the study of adsorption in HSE06+D4 (starting from r2SCAN's structures) predicts that the (100) YZr3N4 surface [Pm-3m, No. 221] has a ΔE_H* (HSE06+D4) of -0.60 eV.
the study of adsorption in HSE06+D4 (starting from r2SCAN's structures) gives the (001) ThCr2Si2-type BaRh2As2 surface [I4/mmm, No. 139] a ΔE_H* (HSE06+D4) of 0.43 eV, a CO adsorption energy (HSE06+D4) of -0.67 eV and a HSE06-D4 adsorption energy of H relative to that of CO of 1.10 eV.